Calculated properties

Task: estimate the r2SCAN meta-GGA result for Gd₄BC₂Br₃ (P2₁/m, #11).
Answer: magnetic moment 2.9 μB/atom